DFT results

[DFT (r2SCAN)] Cu₂GeSSeTe (P2₁): mean distance between the germanium site and the 4 closest atoms = 2.425 Å